[the Bethe-Salpeter equation for an X-ray absorption spectrum (on r²SCAN's bands)] magnesite (MgCO3) (R-3c): cross-section at the first peak of the C K edge by the Bethe-Salpeter equation = 9.00 Mb